* MgTe<sub>2</sub>O<sub>5</sub>(001) [Pbcn]/Y<sub>2</sub>Ti<sub>2</sub>O<sub>7</sub>(110) [Fd-3m] interface: r2SCAN+rVV10 with HSE06 band edges barrier height for holes going from MgTe<sub>2</sub>O<sub>5</sub> to Y<sub>2</sub>Ti<sub>2</sub>O<sub>7</sub> 2.00 eV, barrier height for electrons going from Y<sub>2</sub>Ti<sub>2</sub>O<sub>7</sub> to MgTe<sub>2</sub>O<sub>5</sub> 0.774 eV
* ThNiSn(110) [F-43m]/InGaP<sub>2</sub>(112) [P-4m2] [zincblende (110)] interface: r2SCAN+rVV10 with HSE06 band edges barrier height for holes going from ThNiSn to InGaP<sub>2</sub> 0.61 eV, barrier height for electrons going from InGaP<sub>2</sub> to ThNiSn -0.93 eV
* AgYTe<sub>2</sub>(101) [P-42<sub>1</sub>m]/InP(111)A [F-43m] interface, coincidence cell 3: r2SCAN+rVV10 with HSE06 band edges barrier height for holes going from AgYTe<sub>2</sub> to InP 0.534 eV, barrier height for electrons going from InP to AgYTe<sub>2</sub> 0.589 eV
* Ta<sub>3</sub>N<sub>5</sub>(110) [Cmcm]/Bi<sub>2</sub>GeO<sub>5</sub>(100) [Cmc2<sub>1</sub>] interface: r2SCAN+rVV10 with HSE06 band edges barrier height for holes going from Ta<sub>3</sub>N<sub>5</sub> to Bi<sub>2</sub>GeO<sub>5</sub> 1.55 eV
* Fd-3m Ge(110) on F-43m GaP(110): HSE06 barrier height for holes going from Ge to GaP 1.16 eV [measured: the interface of Ge with GaP: valence band offset = 0.8 eV (Ge's edge is the higher, (110) face, amorphous Ge on GaP(110), photoemission)]
* Ga<sub>2</sub>AsP(100) [P-4m2] [zincblende (110)]/K<sub>2</sub>Se(111) [Fm-3m] interface, coincidence cell 3: r2SCAN+rVV10 with HSE06 band edges barrier height for holes going from Ga<sub>2</sub>AsP to K<sub>2</sub>Se -0.533 eV, barrier height for electrons going from K<sub>2</sub>Se to Ga<sub>2</sub>AsP -1.73 eV
* GeTe(111) [Fm-3m]/CaZn<sub>2</sub>P<sub>2</sub>(0001) [P-3m1] interface: r2SCAN+rVV10 with HSE06 band edges barrier height for holes going from GeTe to CaZn<sub>2</sub>P<sub>2</sub> 0.11 eV, barrier height for electrons going from CaZn<sub>2</sub>P<sub>2</sub> to GeTe -1.10 eV
* Na<sub>2</sub>S(111) [Fm-3m]/CdS(10-10) [P6<sub>3</sub>mc] interface: r2SCAN+rVV10 with HSE06 band edges barrier height for holes going from Na<sub>2</sub>S to CdS -0.57 eV, barrier height for electrons going from CdS to Na<sub>2</sub>S 0.82 eV
* InP(110) [F-43m]/Ge(110) [Fd-3m] interface: r2SCAN+rVV10 with HSE06 band edges barrier height for holes going from InP to Ge -0.92 eV [measured: the interface of Ge with InP: valence band offset = 0.64 eV (Ge's edge is the higher, Ge overlayer on f substrate, photoemission)]
* SnSe<sub>2</sub>(0001) [P-3m1]/SnO<sub>2</sub>(110) [P4<sub>2</sub>/mnm] interface, coincidence cell 2: r2SCAN+rVV10 with HSE06 band edges barrier height for holes going from SnSe<sub>2</sub> to SnO<sub>2</sub> 2.46 eV, barrier height for electrons going from SnO<sub>2</sub> to SnSe<sub>2</sub> 0.873 eV
* P2/c GdTaO4(001) on I41/a CaMoO4(001): r2SCAN+rVV10 with HSE06 band edges (remark: 4f levels left out) barrier height for holes going from GdTaO<sub>4</sub> to CaMoO<sub>4</sub> 0.0959 eV, barrier height for electrons going from CaMoO<sub>4</sub> to GdTaO<sub>4</sub> 0.879 eV
* YScO<sub>3</sub>(001) [Pnma]/Si<sub>3</sub>N<sub>4</sub>(10-10) [P6<sub>3</sub>/m] interface: r2SCAN+rVV10 with HSE06 band edges barrier height for holes going from YScO<sub>3</sub> to Si<sub>3</sub>N<sub>4</sub> -1.76 eV, barrier height for electrons going from Si<sub>3</sub>N<sub>4</sub> to YScO<sub>3</sub> -1.24 eV
* Fm-3m LiF(100) on Pnma CaSnO3(010): r2SCAN+rVV10 with HSE06 band edges barrier height for holes going from LiF to CaSnO<sub>3</sub> -2.95 eV, barrier height for electrons going from CaSnO<sub>3</sub> to LiF 4.69 eV
* AlN(10-10) [P6<sub>3</sub>mc]/GaN(10-10) [P6<sub>3</sub>mc] interface: r2SCAN+rVV10 with HSE06 band edges barrier height for holes going from AlN to GaN -0.85 eV, barrier height for electrons going from GaN to AlN 1.59 eV [measured: the interface of AlN with GaN: valence band offset = 0.7 eV (GaN's edge is the higher), conduction band offset = 1.8 eV (in size, approximate value)]
* Bi<sub>12</sub>SiO<sub>20</sub>(110) [I23]/AlGaAs<sub>2</sub>(100) [P-4m2] [zincblende (110)] interface, coincidence cell 2: r2SCAN+rVV10 with HSE06 band edges barrier height for holes going from Bi<sub>12</sub>SiO<sub>20</sub> to AlGaAs<sub>2</sub> -1.66 eV, barrier height for electrons going from AlGaAs<sub>2</sub> to Bi<sub>12</sub>SiO<sub>20</sub> -0.0416 eV
* InPS<sub>4</sub>(100) [I-4]/Rb<sub>2</sub>P<sub>3</sub>(011) [Fmmm] interface: r2SCAN+rVV10 with HSE06 band edges barrier height for holes going from InPS<sub>4</sub> to Rb<sub>2</sub>P<sub>3</sub> -2.38 eV, barrier height for electrons going from Rb<sub>2</sub>P<sub>3</sub> to InPS<sub>4</sub> -0.27 eV